DFT results

defect chalcopyrite zinc selenogallate was studied in r2SCAN meta-GGA, where its refractive indices for light polarised (across c) equals 2.585 and its refractive indices for light polarised (along c) equals 2.615. Within r2SCAN and r2SCAN+rVV10, ordered MgTe₀.₂Se₀.₈ (I4̄m2, #119) is found to have a refractive indices for light polarised (across c) of 2.103 and a refractive indices for light polarised (along c) of 2.104. In experiments on BeF2 (amorphous), the refractive index is 1.275 (at 589 nm). In experiments on BeF2 (phase not stated), the refractive index is 1.328 (at 589 nm). beryllium difluoride (P6₂22, #180) was studied in r2SCAN meta-GGA, where its refractive indices for light polarised (across c) equals 1.308 and its refractive indices for light polarised (along c) equals 1.311. B₃H₁₁LiN (Cc, #9) was studied in r2SCAN meta-GGA, where its refractive indices for light polarised (at θ = 35° from z and φ = 180° from x) equals 1.534, its refractive indices for light polarised (along b) equals 1.535 and its refractive indices for light polarised (at θ = 55° from z and φ = 0° from x) equals 1.552. Ag₃F₇Pd (Cm, #8) was studied in r2SCAN meta-GGA, where its refractive indices for light polarised (along b) equals 2.122, its refractive indices for light polarised (at θ = 43° from z and φ = 180° from x) equals 2.179 and its refractive indices for light polarised (at θ = 47° from z and φ = 0° from x) equals 3.115. As measured, MgSe (phase not stated) has a refractive index of 2.44 (at 589 nm). As measured, MgSe (rock salt, Fm-3m) has a refractive index of 2.44 (at 589 nm). Within r2SCAN and r2SCAN+rVV10, B4 magnesium selenide is found to have a refractive indices for light polarised (across c) of 2.050 and a refractive indices for light polarised (along c) of 2.074. Measurements on S (Fddd) find a refractive index of 2.038 (native sulphur). Measurements on S (α, orthorhombic, Fddd) find a refractive index of 2.0377 (at 589 nm, orthorhombic). elemental sulfur (P3₂21, #154) was studied in r2SCAN meta-GGA, where its refractive indices for light polarised (across c) equals 2.006 and its refractive indices for light polarised (along c) equals 2.901. Within r2SCAN meta-GGA, Cd₃Se₄TeZn₂ (Imm2, #44) is found to have a refractive indices for light polarised (along a) of 2.610, a refractive indices for light polarised (along b) of 2.647 and a refractive indices for light polarised (along c) of 2.598.